MgGa<sub>2</sub>Al in Pnma, orthorhombic; r2SCAN; hyperbolic bandwidth: 0.00 eV; average interband ε₂ between 800 and 2500 nm: 92
SrIrPdGaSn in P4/nmm, tetragonal; r2SCAN; hyperbolic bandwidth: 0.00 eV; average interband ε₂ between 800 and 2500 nm: 32
Sb<sub>3</sub>Te in R-3m, rhombohedral; r2SCAN+rVV10; hyperbolic bandwidth: 0.00 eV; average interband ε₂ between 800 and 2500 nm: 60
Sc<sub>5</sub>Ni<sub>2</sub>Si in I4/mcm, tetragonal; r2SCAN; hyperbolic bandwidth: 0.00 eV; average interband ε₂ between 800 and 2500 nm: 39